First-principles data

Sc6C2O (#12) was studied in r²SCAN, where its stiffness coefficient c11 equals 137 GPa, its stiffness coefficient c12 equals 57.1 GPa, its stiffness coefficient c13 equals 76.4 GPa, its stiffness coefficient c22 equals 221 GPa, its stiffness coefficient c23 equals 34.6 GPa and its stiffness coefficient c33 equals 168 GPa.

Within r2SCAN and PBEsol+U, MnCa2As2 (#36) is found to have a stiffness coefficient c44 of 29.2 GPa, a stiffness coefficient c55 of 39.2 GPa and a stiffness coefficient c66 of 37.5 GPa.